DFT results

Q: What does r2SCAN give for ScIn(BO3)2 (R-3)?
A: The ε∞ is 3.54, the lattice contribution to the permittivity ε_latt is 7.21, the real part of the refractive index is 1.88, the optical birefringence is 0.096, the sub-bandgap reflectance is 0.094 and the electronic polarisability is 11.2 Å³ per formula unit.